DFT results

Compound	Space group	Method	Remark	Result
tellurium (Te)	Pnnm, no. 58	rev-vdW-DF2	-	volume of the unit cell 900.7 Å³; number of atoms in the cell 24
Ga4NiPdTi2	Amm2, no. 38	r²SCAN	-	volume of the unit cell 238.5 Å³; number of formula units Z 2; volume per atom 14.91 Å³
In3Ga3P2Sb4	Cm	GGA-PBE	-	volume of the unit cell (24 atoms) 711.5 Å³
Cs4TlAs3	Pmm2	PET-MAD-S 1.6 (machine-learned potential)	-	volume of the unit cell 327.7 Å³; number of formula units Z 1
K2LiFeH6	P4/mmm	GGA-PBE	-	volume of the unit cell (Z = 1) 118.8 Å³
germanium nitride (Ge3N4)	I-43d, no. 220	GGA-PBEsol	-	volume of the unit cell 315.5 Å³; number of atoms in the cell 28
ZnCaSr	P4/nmm, no. 129	PET-MAD-S 1.6 (machine-learned potential)	-	volume of the unit cell 205.0 Å³; number of formula units Z 2
MoLiO2	F-43m, no. 216	r²SCAN	-	volume of the unit cell (Z = 16) 579.2 Å³
MgCdZnS3	Imm2	PET-MAD-S 1.6 (machine-learned potential)	-	volume of the unit cell 269.1 Å³; number of formula units Z 2
ordered Mg0.75Cd0.25Te	P-4m2, no. 115	SG4	-	volume of the unit cell (8 atoms) 267.9 Å³; volume per atom 33.49 Å³
sulfur (S)	P3_221, no. 154	rev-vdW-DF2	doubtful: it relaxed to a cell whose proportions differ from the given one's by over 8%	volume of the unit cell 213.7 Å³; number of atoms in the cell 9; volume per atom 23.74 Å³
AlMoO4	Cmmm, no. 65	CHGNet 0.3.0 (machine-learned potential)	doubtful: it relaxed to a cell whose proportions differ from the given one's by over 8%	volume of the unit cell 125.3 Å³; number of formula units Z 2
Al2Si2S3O3	P1	GGA-PBEsol	-	volume of the unit cell 143.1 Å³; number of formula units Z 1
TaNi5	P2/m	r²SCAN	-	volume of the unit cell 68.93 Å³; number of formula units Z 1
ordered LiMg0.75Hg0.25	Im-3m, no. 229	GGA-PBE	-	volume of the unit cell 308.4 Å³; number of atoms in the cell 16
iridium triantimonide (IrSb3)	Im-3, no. 204	GGA-PBE	-	volume of the unit cell 827.7 Å³; number of atoms in the cell 32
MgCaTe2	P-4m2, no. 115	r²SCAN	-	volume of the unit cell (4 atoms) 155.3 Å³
CoZn2S3	I-4m2, no. 119	r2SCAN+rVV10	-	volume of the unit cell 226.2 Å³; number of formula units Z 2
PtCo3Mo2	P-6m2, no. 187	MACE-MPA-0 (machine-learned potential)	-	volume of the unit cell 79.13 Å³; number of atoms in the cell 6
Ba9Rb2O9	I4/mmm, no. 139	r²SCAN	-	volume of the unit cell 1042 Å³; number of atoms in the cell 40
PtKRb	F-43m, no. 216	r²SCAN	-	volume of the unit cell 457.7 Å³; number of formula units Z 4
Pb2Zn2BiSbF2	P4mm	HSE	-	volume of the unit cell 179.8 Å³; number of atoms in the cell 8
AlAgSeTe	Cc, no. 9	GGA-PBEsol	-	volume of the unit cell 429.4 Å³; number of atoms in the cell 16
Fe4K3S6	C2/m, no. 12	GGA-PBEsol	-	volume of the unit cell 518.2 Å³; number of formula units Z 2